[HSE06 + spin-orbit coupling] Ba2CaWO6 [I4/m], electrons: highest power factor over relaxation time (300 K) = 15 ×10¹⁰ W/(m K² s), highest power factor over relaxation time (600 K) = 41 ×10¹⁰ W/(m K² s), highest power factor over relaxation time (900 K) = 61 ×10¹⁰ W/(m K² s)
[r²SCAN + spin-orbit coupling] orthorhombic ordered Ba0.75Ca0.25Se [Cmmm, no. 65], holes in the valence band: highest power factor over relaxation time (with a coefficient of at least 100 microvolt per K, 300 K) = 9.3 ×10¹⁰ W/(m K² s)
[r²SCAN + spin-orbit coupling] monoclinic Zn2Si2As3P [C2, no. 5], conduction electrons: highest power factor over relaxation time (with a coefficient of at least 100 microvolt per K, 600 K) = 31 ×10¹⁰ W/(m K² s)
[r²SCAN + spin-orbit coupling] cubic ZnO2 [Pa-3, no. 205], holes in the valence band: highest power factor over relaxation time (300 K) = 17 ×10¹⁰ W/(m K² s), highest power factor over relaxation time (600 K) = 51 ×10¹⁰ W/(m K² s), highest power factor over relaxation time (900 K) = 88 ×10¹⁰ W/(m K² s)
[HSE06 + spin-orbit coupling] tetragonal Zn2OS [I-42d, no. 122], holes in the valence band: highest power factor over relaxation time (300 K) = 9.2 ×10¹⁰ W/(m K² s), highest power factor over relaxation time (600 K) = 30 ×10¹⁰ W/(m K² s), highest power factor over relaxation time (900 K) = 53 ×10¹⁰ W/(m K² s)
[HSE06 + spin-orbit coupling] trigonal SiC [P3m1, no. 156], conduction electrons: highest power factor over relaxation time (300 K) = 9.3 ×10¹⁰ W/(m K² s), highest power factor over relaxation time (600 K) = 25 ×10¹⁰ W/(m K² s), highest power factor over relaxation time (900 K) = 41 ×10¹⁰ W/(m K² s)
[r²SCAN + spin-orbit coupling] tetragonal PtS [P42/m, no. 84], conduction electrons (remark: The undoped crystal's own electrons and holes change the coefficient by 10 μV/K or more up to 10¹⁹ per cm³ at 600 K and up to 10²⁰ at 900 K, and the second set's often at heavier doping and lower temperature too. Those values hang on the gap, and on giving electrons and holes the same relaxation time. r2SCAN usually makes a gap too narrow. HSE06 gives these bands a gap of 1.19 eV): highest power factor over relaxation time (with a coefficient of at least 100 microvolt per K, 300 K) = 4.1 ×10¹⁰ W/(m K² s), highest power factor over relaxation time (with a coefficient of at least 100 microvolt per K, 600 K) = 16 ×10¹⁰ W/(m K² s)
[r²SCAN + spin-orbit coupling] tetragonal Ag4HfTe4 [I-42m, no. 121], holes in the valence band: highest power factor over relaxation time (with a coefficient of at least 100 microvolt per K, 300 K) = 6.7 ×10¹⁰ W/(m K² s)
[r²SCAN + spin-orbit coupling] tetragonal ErS2 [P4/nmm, no. 129], conduction electrons (remark: The undoped crystal's own electrons and holes change the coefficient by 10 μV/K or more up to 10²¹ per cm³ at 300 K, up to 10²¹ at 600 K and up to 10²¹ at 900 K, and the second set's often at heavier doping and lower temperature too. Those values, of which some even have their sign reversed, hang on the overlap, and on giving electrons and holes the same relaxation time. r2SCAN can close a real gap): highest power factor over relaxation time (300 K) = 7.6e-05 ×10¹⁰ W/(m K² s)
[r²SCAN + spin-orbit coupling] Ag3SbS4 [Pmn21], holes (remark: The undoped crystal's own electrons and holes change the coefficient by 10 μV/K or more up to 10¹⁸ per cm³ at 600 K and up to 10¹⁹ at 900 K, and the second set's often at heavier doping and lower temperature too. Those values, of which some even have their sign reversed, hang on the gap, and on giving electrons and holes the same relaxation time. r2SCAN usually makes a gap too narrow. HSE06 gives these bands a gap of 1.20 eV): highest power factor over relaxation time (with a coefficient of at least 100 microvolt per K, 300 K) = 9.0 ×10¹⁰ W/(m K² s)
[r²SCAN + spin-orbit coupling] orthorhombic Rb2O2 [Immm, no. 71], holes in the valence band: highest power factor over relaxation time (300 K) = 6.6 ×10¹⁰ W/(m K² s), highest power factor over relaxation time (600 K) = 16 ×10¹⁰ W/(m K² s), highest power factor over relaxation time (900 K) = 22 ×10¹⁰ W/(m K² s)
[HSE06 + spin-orbit coupling] YOF [Pnma], electrons: highest power factor over relaxation time (with a coefficient of at least 100 microvolt per K, 300 K) = 3.1 ×10¹⁰ W/(m K² s)
[r²SCAN + spin-orbit coupling] rhombohedral SrBi2O4 [R-3m, no. 166], conduction electrons: highest power factor over relaxation time (300 K) = 19 ×10¹⁰ W/(m K² s), highest power factor over relaxation time (600 K) = 36 ×10¹⁰ W/(m K² s), highest power factor over relaxation time (900 K) = 46 ×10¹⁰ W/(m K² s)
[HSE06 + spin-orbit coupling] monoclinic IrAsP [P21/c, no. 14], conduction electrons: highest power factor over relaxation time (with a coefficient of at least 100 microvolt per K, 300 K) = 4.5 ×10¹⁰ W/(m K² s)
[DFT-HSE06] tetragonal TmBi2O4Br [P4/mmm, no. 123], holes in the valence band: highest power factor over relaxation time (with a coefficient of at least 100 microvolt per K, 300 K) = 10 ×10¹⁰ W/(m K² s)
[HSE06 + spin-orbit coupling] orthorhombic ZrSnO4 [Cmmm, no. 65], conduction electrons: highest power factor over relaxation time (300 K) = 2.6 ×10¹⁰ W/(m K² s), highest power factor over relaxation time (600 K) = 7.3 ×10¹⁰ W/(m K² s), highest power factor over relaxation time (900 K) = 13 ×10¹⁰ W/(m K² s)